Computed values

Task: estimate the r2SCAN result for the 119Sn nuclear gamma resonance (NGR) spectrum of Sn5In7 in Pmm2, no. 25.
Answer: mean isomer shift against CaSnO3 or SnO2 2.88 mm/s

Task: estimate the TM result for La2OTe2 in Ibam, no. 72 (using the La2OSe2 cell parameters).
Answer: density of states within about 0.2 eV of the Fermi level 0.049 states/eV per atom

Experimentally, PtGeSe (Pca21) has a density of 10.52 g/cm³ (orthorhombic, X-ray density).
Task: estimate the r2SCAN result for PtGeSe in Pca2_1, no. 29.
Answer: energy above hull 0.0 meV/atom, cohesive energy 4.65 eV/atom, density 10.33 g/cm³ and formation energy with spin-orbit coupling -0.602 eV/atom

Q: What does r2SCAN with HSE06's shift give for Sn0.05Ge0.36Te0.59 glass (remark: a learned potential made the glass)?
A: The refractive index at 1550 nm is 4.885.

Q: What does HSE06 + spin-orbit coupling give for electron transport in ordered ZnSn0.5Ge0.5N2 in Pmn2_1, no. 31?
A: The highest power factor over relaxation time (300 K) is 1.7 ×10¹⁰ W/(m K² s), the highest power factor over relaxation time (600 K) is 4.6 ×10¹⁰ W/(m K² s) and the highest power factor over relaxation time (900 K) is 8.3 ×10¹⁰ W/(m K² s).

Task: estimate the MACE-MPA-0 (machine-learned potential) result for ordered Fe3Sn0.5Ge0.5 in P4/mmm, no. 123.
Answer: bulk modulus 152 GPa

Task: estimate the r2SCAN+rVV10 result for ScGe3As5 in P3m1, no. 156.
Answer: density 5.20 g/cm³, energy above competing phases 47 meV/atom, cohesive energy 3.88 eV/atom and states at Fermi level 0.08 per eV per atom

Task: estimate the r2SCAN+rVV10 result for Sc3RbTe5 in C2/m, no. 12 (elements: metals) (remark: another defect is cheaper).
Answer: energy of the cheapest swap of two unlike atoms 2.79 eV

Task: estimate the r2SCAN with HSE06 band edges result for the point defect N_O in M-type TaTbO4 (crystallographic site 8f, atomic coordinates (0.24, 0.47, 0.21)) (remark: 4f levels left out).
Answer: transition level above valence band (+3/+2) 0.93 eV, transition level below conduction band (+3/+2) 4.78 eV, transition level above valence band (0/-1) 1.90 eV and transition level below conduction band (0/-1) 3.81 eV

Q: What does r2SCAN give for MnSmSi in P4/nmm, no. 129?
A: The interband ε2 (3 eV) is 11 and the interband ε2 (5 eV) is 9.9.

Task: estimate the HSE06 + spin-orbit coupling result for p-type carriers in Ba2CaP2O8 in C2/m, no. 12 (remark: The holes are so heavy that they may hop rather than move in bands, which the calculation assumes).
Answer: Seebeck coefficient at 300 K (doping 1e+18 per cm³) 739 μV/K, Seebeck coefficient at 300 K (doping 1e+19 per cm³) 541 μV/K, Seebeck coefficient at 300 K (doping 1e+20 per cm³) 344 μV/K and Seebeck coefficient at 300 K (doping 1e+21 per cm³) 160 μV/K

Task: estimate the PBE0 result for V_Al–O_N in wurtzite AlN in P6_3mc, no. 186.
Answer: transition level above valence band (+1/0) 1.57 eV, transition level above valence band (0/-1) 2.32 eV and transition level above valence band (-1/-2) 2.80 eV

Task: estimate the r2SCAN, against HSE06's band edges result for the point defect V_Se in chalcopyrite AlCuSe2.
Answer: defect's donor level, below the conduction-band bottom 1.83 eV, defect's acceptor level, above the valence-band top 1.60 eV and defect's deepest level, from the nearer band edge 0.68 eV

Q: What does r2SCAN give for Mn2Ba2CsH11 in I4/mmm, no. 139?
A: The states at the Fermi level is 0.091 per eV per atom.

Task: estimate the r2SCAN result for Au5GeBi in P4/mmm, no. 123.
Answer: field gradient Vzz (Ge) 3.58 ×10²¹ V/m², field gradient's asymmetry (Ge) 0.00, quadrupole coupling size (Ge) 17.0 MHz, highest NQR line (Ge) 2.83 MHz, field gradient Vzz (Bi) 11.8 ×10²¹ V/m² and field gradient's asymmetry (Bi) 0.00

Q: What does r2SCAN + spin-orbit coupling give for AuScSnTe3 in P21/m (remark: The undoped crystal's own electrons and holes change the coefficient by 10 μV/K or more up to 10¹⁹ per cm³ at 600 K and up to 10²⁰ at 900 K, and the second set's often at heavier doping and lower temperature too. Those values hang on the gap, and on giving electrons and holes the same relaxation time. r2SCAN usually makes a gap too narrow. HSE06 gives these bands a gap of 0.54 eV)?
A: The undoped Seebeck coefficient (third, 300 K) is 303 μV/K, the undoped Seebeck coefficient (third, 600 K) is 79 μV/K and the undoped Seebeck coefficient (third, 900 K) is 14 μV/K.

Task: estimate the r2SCAN+rVV10 result for ScS2 in Immm, no. 71.
Answer: density 3.16 g/cm³, energy above competing phases 92 meV/atom and cohesive energy 5.21 eV/atom

Q: What does HSE06 give for WMn2O5 in C2/c, no. 15?
A: The calculated band gap is 2.58 eV.

Task: estimate the sX-LDA result for BaNaOH in P4/nmm, no. 129.
Answer: calculated smallest direct gap 2.675 eV

Q: What does r2SCAN+rVV10 give for Pb3Fr4Cl10 in I4/mmm, no. 139?
A: The electrons per atom (filled shells, Pb 6s) is 1.9, the band centre from the valence band top (filled shells, Pb 6s) is -6.68 eV, the electrons per atom (filled shells, Pb 6p) is 1.3, the electrons per atom (filled shells, Cl 3p) is 5.6 and the band centre from the valence band top (filled shells, Cl 3p) is -2.70 eV.

Q: What does r2SCAN+rVV10 give for Ge–As–Te glass (10 at.% Ge, 40 at.% As and 50 at.% Te) (remark: a learned potential made the glass)?
A: The harmonic heat capacity (500 K) is 0.243 J/(g K) and the harmonic heat capacity (600 K) is 0.244 J/(g K).

Q: What does DD-RSH-CAM give for InSiTe2S in C2, no. 5?
A: The calculated band gap is 1.31 eV.

Q: What does r2SCAN give for NpRh3K3S8 in R-3m, no. 166?
A: The formation energy is -1.13 eV per atom.

Q: What does r2SCAN give for the 193Ir nuclear gamma resonance (NGR) spectrum of Ir2MgSc3 in P4/mmm, no. 123?
A: The isomer shift against Ir metal (Ir) is 1.46 mm/s.

Q: What does PBEsol give for CuLaMgP2 in P3m1, no. 156 (-0.8% biaxial strain parallel to (11-20))?
A: The lowest optical phonon at the zone centre (negative if imaginary) is 103.2 cm⁻¹.

Q: What does r2SCAN+rVV10 give for PtGa2I4Cl4 in C2/m?
A: The nearest neighbours (Ga–Cl) is 2.14 Å and the nearest neighbours (Pt–I) is 2.61 Å.

Task: estimate the r2SCAN+rVV10 result for InCd2AgS4 in Cm, no. 8.
Answer: distance to the next valence band 0.15 eV

Q: What does r2SCAN+U give for MoV2F8 in C2/m, no. 12?
A: The rms displacement along one axis at 0 K (V) is 0.041 Å, the rms displacement along one axis at 0 K (Mo) is 0.036 Å and the rms displacement along one axis at 0 K (F) is 0.064 Å.

Task: estimate the r2SCAN+rVV10 with HSE06 band edges result for I41/amd TiO2(112) on F-43m GaP(100).
Answer: valence offset (film less substrate) -2.58 eV and conduction offset (film less substrate) -1.20 eV

Task: estimate the r2SCAN result for Pd6Na2P in Fm-3m, no. 225.
Answer: mean Bader charge (Na) 0.80 e, mean Bader charge (Pd) -0.31 e and mean Bader charge (P) 0.24 e

Task: estimate the r2SCAN result for PON in C2, no. 5.
Answer: magnetic moment 0.00 μB per atom

Task: estimate the PBEsol + spin-orbit coupling result for PdHf2 in I4/mmm, no. 139.
Answer: plasma energy 4.6 eV, root mean square Fermi speed 0.53 ×10⁶ m/s, coupling weighted logarithmic mean phonon energy 11 meV, coupling weighted root mean square phonon energy 13 meV, lambda times mean square phonon energy 54 meV² and phonon energy below which half of lambda lies 11 meV